Crystal	Space group	Method	Result
Pd2PtC2	C2, monoclinic	PET-OMat-S (machine-learned potential)	volume of the conventional unit cell 254.5 Å³; number of atoms in the cell 20; volume per atom 12.73 Å³
Sc3Au2Ga	P4/mmm, tetragonal	r2SCAN	unit-cell volume (Z = 1) 115.0 Å³; volume per atom 19.17 Å³
Li2CaAg2	P4/mmm, tetragonal	r2SCAN	volume of the conventional unit cell 106.6 Å³; number of atoms in the cell 5; volume per atom 21.33 Å³
B2 PdCu	Pm-3m	PBEsol	unit cell volume 25.98 Å³; number of formula units Z 1
ZrPt2	I4/mmm, tetragonal	PBEsol	unit cell volume 102.5 Å³; number of atoms in the cell 6; volume per atom 17.08 Å³
Li2HfP2	P-3m1, trigonal	r2SCAN+rVV10	unit cell volume 83.10 Å³; number of formula units Z 1
Bi2PbSnO6	R-3, rhombohedral	BLYP	cell volume (hexagonal axes, Z = 3) 544.6 Å³
Ba2CdBi2	Cmc21	r2SCAN	unit-cell volume (Z = 4) 806.8 Å³
DyCo2BC	I4mm	r2SCAN	unit cell volume 114.2 Å³; number of atoms in the cell 10
TiWSi4	Amm2	PBE	unit-cell volume (Z = 2) 170.1 Å³
Zn2SSe	R3m, rhombohedral	Stillinger-Weber (force field)	conventional cell volume (hexagonal axes) 257.1 Å³; number of formula units Z 3; volume per atom 21.42 Å³
Sc2Bi2Sb2S9	Cm, monoclinic	rev-vdW-DF2	cell volume V 720.5 Å³; number of formula units Z 2
MgZnSe2	P3m1, trigonal	MACE-MPA-0 (machine-learned potential)	unit cell volume 203.6 Å³; number of formula units Z 2
TaNbO2N2	C2/m, monoclinic	r2SCAN	cell volume V 324.0 Å³; number of formula units Z 4; volume per atom 13.50 Å³
Ni3Te4	R-3m	r2SCAN	cell volume (hexagonal axes) 432.0 Å³; number of atoms in the cell 21; volume per atom 20.57 Å³
Mg6Pd8BiAs	P2/m, monoclinic	PBEsol	unit cell volume (Z = 1) 257.8 Å³